Simulation summary

Q: What does r2SCAN with spin–orbit coupling give for Ag4MgF6 [P4/mnc]?
A: The spin-orbit-induced spin splitting in the valence band is 0.00 meV, the valence-band spin-splitting strength αv is 0.00 eV Å, the conduction-band spin splitting is 0.00 meV and the spin-splitting parameter α of the conduction band is 0.00 eV Å.